DFT results

double perovskite Ba2NiMoO6 by r2SCAN+U -> C_V,m at 50 K 36 J/(mol K), C_V,m at 100 K 94 J/(mol K), C_V,m at 200 K 167 J/(mol K), C_V,m at 298 K 201 J/(mol K), C_V,m at 600 K 235 J/(mol K), C_V,m at 1000 K 244 J/(mol K)
C15 CaNi2 (Fd-3m) by r2SCAN -> C_V,m at 50 K 16.8 J/(mol K), C_V,m at 100 K 46.2 J/(mol K), C_V,m at 200 K 65.7 J/(mol K), C_V,m at 298 K 70.5 J/(mol K), C_V,m at 600 K 73.8 J/(mol K), C_V,m at 1000 K 74.4 J/(mol K)
Ag2CuTaS4 (Pmn21, #31) by r2SCAN -> C_V,m at 50 K 76.0 J/(mol K), C_V,m at 100 K 123.2 J/(mol K), C_V,m at 200 K 168.0 J/(mol K), C_V,m at 298 K 183.2 J/(mol K), C_V,m at 600 K 195.2 J/(mol K), C_V,m at 1000 K 197.6 J/(mol K)
zirconium nickel stannide half-Heusler (ZrNiSn) by r2SCAN -> C_V,m at 50 K 16.5 J/(mol K), C_V,m at 100 K 45.3 J/(mol K), C_V,m at 200 K 65.1 J/(mol K), C_V,m at 298 K 70.2 J/(mol K), C_V,m at 600 K 73.8 J/(mol K), C_V,m at 1000 K 74.4 J/(mol K)
Al2SbAs (I-42d) by r2SCAN+rVV10 -> C_V,m at 50 K 24.8 J/(mol K), C_V,m at 100 K 50.4 J/(mol K), C_V,m at 200 K 79.2 J/(mol K), C_V,m at 298 K 89.2 J/(mol K), C_V,m at 600 K 96.8 J/(mol K), C_V,m at 1000 K 98.8 J/(mol K)
PbTi3O7 (P21/m) by r2SCAN -> C_V,m at 50 K 33 J/(mol K), C_V,m at 100 K 85 J/(mol K), C_V,m at 200 K 167 J/(mol K), C_V,m at 298 K 210 J/(mol K), C_V,m at 600 K 254 J/(mol K), C_V,m at 1000 K 267 J/(mol K)
NaPb2LaS4 (I4/mmm) by r2SCAN+rVV10 -> C_V,m at 50 K 78.4 J/(mol K), C_V,m at 100 K 143.2 J/(mol K), C_V,m at 200 K 181.6 J/(mol K), C_V,m at 298 K 191.2 J/(mol K), C_V,m at 600 K 197.6 J/(mol K), C_V,m at 1000 K 198.4 J/(mol K)
K3O(NO2) (I4cm) by r2SCAN -> C_V,m at 50 K 59.5 J/(mol K), C_V,m at 100 K 106.4 J/(mol K), C_V,m at 200 K 135.8 J/(mol K), C_V,m at 298 K 147.0 J/(mol K), C_V,m at 600 K 162.4 J/(mol K), C_V,m at 1000 K 169.4 J/(mol K)
L12 FePd3 by r2SCAN -> C_V,m at 50 K 31.2 J/(mol K), C_V,m at 100 K 68.8 J/(mol K), C_V,m at 200 K 90.0 J/(mol K), C_V,m at 298 K 95.2 J/(mol K), C_V,m at 600 K 98.8 J/(mol K), C_V,m at 1000 K 99.2 J/(mol K)
hexagonal perovskite Ba5Ta4O15 by r2SCAN -> C_V,m at 50 K 110 J/(mol K), C_V,m at 100 K 250 J/(mol K), C_V,m at 200 K 406 J/(mol K), C_V,m at 298 K 482 J/(mol K), C_V,m at 600 K 562 J/(mol K), C_V,m at 1000 K 586 J/(mol K)
Bi4O7 (P-1, #2) by r2SCAN -> C_V,m at 50 K 66 J/(mol K), C_V,m at 100 K 129 J/(mol K), C_V,m at 200 K 199 J/(mol K), C_V,m at 298 K 232 J/(mol K), C_V,m at 600 K 262 J/(mol K), C_V,m at 1000 K 270 J/(mol K)
SrCu4Sn2 (I4/mcm, #140) by r2SCAN -> C_V,m at 50 K 72.1 J/(mol K), C_V,m at 100 K 131.6 J/(mol K), C_V,m at 200 K 161.7 J/(mol K), C_V,m at 298 K 168.7 J/(mol K), C_V,m at 600 K 172.9 J/(mol K), C_V,m at 1000 K 174.3 J/(mol K)